{"compound": "triclinic C₁₄H₁₂CaN₂O₁₀", "space_group": "P-1, triclinic", "method": "r²SCAN+rVV10", "effective mass of electrons along the crystallographic a axis [m0]": 5.5}
{"compound": "CaMn3Br8", "space_group": "R-3m", "method": "r²SCAN+U+rVV10", "electron effective mass in the ab plane [m0]": 1.4}